First-principles data

C14H14Cu2I2N4 in C2/c
functional: r²SCAN+rVV10
electron mass (at 16° from c): 3.3 m_e
electron mass (at 16° from the normal to the bc plane): 12 m_e
electron mass (along b): 14 m_e

ordered CaIrIn0.5Al1.5 in Cm
functional: DFT (r2SCAN)
width of hyperbolic range: 0.00 eV
mean interband ε2 from 800 to 2500 nm: 27

Hf2 In1 Ir1 in P4/mmm
functional: DFT (r2SCAN)
unscreened plasma energy of free electrons: 3.55 eV
least unscreened plasma energy over polarisations: 2.85 eV
lowest plasmon: 14.16 eV
sunlight absorbed by an opaque piece: 47 %
daylight through a 10 nm film: 22 %
width of hyperbolic range: 0.00 eV

Br4 K1 Rb2 Tl1 in P2/m
functional: r²SCAN+rVV10
energy above hull: 13 meV/atom
cohesive energy: 3.07 eV/atom
density: 4.04 g/cm³
formation energy with spin-orbit coupling: -1.690 eV/atom

Ag13 Al1 Ga12 O26 in R-3
functional: PBE0
calculated widest gap near the Fermi level: 2.810 eV
calculated gap between filled and empty levels: 2.810 eV

I6 In1 O18 Rb3 in P-1
functional: DFT (r2SCAN)
electron mass (at 9° from [111]): 0.59 m_e
electron mass (at 15° from [10−1]): 0.80 m_e
electron mass (at 2° from [1−10]): 2.0 m_e

Fe1 La2 Ni1 O6 in C2/m
functional: r²SCAN+U
magnetisation: 0.59 T
spin polarisation at Fermi level: 100 %

I2O5 (diiodine pentoxide) in P21/c
functional: DFT (r2SCAN)
mean electron mass: 0.93 electron masses

YScO3 (yttrium scandate) in P63cm, self-localized electron
functional: DFT (r2SCAN)
trapping energy: 0.29 eV
level below conduction band: 1.24 eV
distortion energy: 0.95 eV

Ta6Si5 in Ibam
functional: DFT (r2SCAN)
energy of formation: -0.52 eV per atom

La1 N1 O1 V1 in P4/nmm
functional: DFT (r2SCAN)
shear modulus: 41.4 GPa
Young's modulus: 112 GPa
Poisson ratio: 0.36
density: 5.52 g/cm³
hydrostatic bulk modulus: 129 GPa
universal anisotropy index: 3.3

Sr3Au6Ge2Si in P-3m1
functional: DFT (r2SCAN)
states at Fermi level with spin-orbit coupling: 0.37 per eV per atom

film of Ru on 6H-SiC(000-1)
functional: r²SCAN with HSE06 band edges
remark: this method failed its lab check
electron barrier: 1.08 eV
hole barrier: 1.83 eV

Cr(110) on rock salt-type ZrN(001)
functional: r²SCAN+rVV10
work of separation: 2.55 J/m²
work of adhesion (at most twice the metal's surface energy): 2.55 J/m²
contact angle: 101 degrees
spacing: 2.40 Å

C17H13AgClN3S in P-1
functional: r²SCAN+rVV10
field gradient Vzz (Cl): 8.43 ×10²¹ V/m²
field gradient's asymmetry (Cl): 0.42
quadrupole coupling size (Cl): 16.6 MHz
highest NQR line (Cl): 8.56 MHz

wolframite-type indium vanadate in P2/c, -0.75% biaxial strain in the (100) plane
functional: HSE12s
calculated band gap: 3.38 eV

Am3 O7 U1 in Cmcm
functional: r²SCAN+U
net moment: 1.73 μB per atom

ordered PbS0.2Se0.6Te0.2 in R3m
functional: DFT (r2SCAN)
energy of formation: -0.64 eV per atom

Cd1 I6 Sr2 in P-31m
functional: HSE06+D3
lattice constant a: 7.998 Å
lattice constant c: 7.187 Å
density: 4.376 g/cm³
mean distance to the nearest neighbour: 3.092 Å
shortest distance from Cd to its first shell of neighbours: 3.038 Å
longest distance from Cd to its first shell of neighbours: 3.038 Å

ZrPd8In2 in C2/m
functional: DFT (r2SCAN)
mean interband ε2 from 800 to 2500 nm: 43

YGe2 in Cmmm
functional: DFT (r2SCAN)
calculated band gap: 0.00 eV
experimental value: YGe2 (phase not stated): band gap = 0 eV (a metal, no gap)

Zr2Cu2Si3 in Cmcm
functional: DFT (r2SCAN)
shear modulus: 76.8 GPa
Young's modulus: 197 GPa
Poisson ratio: 0.29
density: 6.14 g/cm³
hydrostatic bulk modulus: 153 GPa
universal anisotropy index: 0.58

AgGa2Al3 in C2/m
functional: DFT (r2SCAN)
states at the Fermi level: 0.38 per eV per atom

α-strontium cyanamide, (1 0 0) slab, top layer N, then C
functional: DFT (r2SCAN)
filled surface states above valence top: 0.16 eV
tensile surface stress averaged over directions: -0.2 N/m